Within vdW-DF3-opt2, In2AsP (Imm2) (remark: doubtful: it includes the strain energy of another functional's geometry) is found to have a formation energy per atom of -0.03 eV/atom.
Within r2SCAN, ScIrPdAl (F-43m) is found to have a formation energy per atom of -1.00 eV/atom.
RbZnSb (P6₃/mmc, #194) was studied in r2SCAN, where its formation energy per atom equals -0.51 eV/atom.
ScPdSn (F4̄3m, #216) was studied in r2SCAN, where its formation energy per atom equals -0.88 eV/atom.
FeNiCo₆Al₄ (Pmmm, #47) (1 + 1 superlattice) was studied in PET-OMat-S (machine-learned potential), where its formation energy per atom equals -0.37 eV/atom.
Within vdW-DF3-opt2, monoclinic copper(II) fluoride (P2₁/c, #14) is found to have a formation energy per atom of -1.61 eV/atom. Experiment gives it a formation enthalpy of -531 kJ/mol, or -1.83 eV/atom (298 K).
chromium(III) fluoride (Fd3̄m, #227) was studied in r2SCAN+U, where its formation energy per atom equals -3.02 eV/atom. In the lab, CrF3 (R-3c) shows a formation enthalpy of -1159 kJ/mol (298 K).
Within r2SCAN+rVV10, CoC (P-3m1) is found to have a formation energy per atom of 0.05 eV/atom.
Within PET-MAD-S 1.6 (machine-learned potential), Sr₃Hg₂SnGe (C2/c, #15) is found to have a formation energy per atom of -0.61 eV/atom.
Within r2SCAN, a configurationally random alloy of Ir₀.₂₅Rh₀.₇₅O₂ (P4₂/mnm, #136) is found to have a formation energy per atom of -0.97 eV/atom.
MnGaO₃ (Pnma, #62) was studied in r2SCAN, where its formation energy per atom equals -2.03 eV/atom.
Within HSE06, Pb4SbBr5 (C2/m) is found to have a formation energy per atom of -0.79 eV/atom.
Within r2SCAN, V₈W (I4/mmm, #139) is found to have a formation energy per atom of -0.02 eV/atom.
ordered PbBe₂S₁.₅Se₁.₅ (P3m1, #156) was studied in PET-MAD-S 1.6 (machine-learned potential), where its formation energy per atom equals -0.75 eV/atom.
Cd₂ZnS₃ (P6₃mc, #186) was studied in HSE06, where its formation energy per atom equals -0.82 eV/atom.
SbGa3Se4Te2 (Cm) was studied in HSE06, where its formation energy per atom equals -0.45 eV/atom.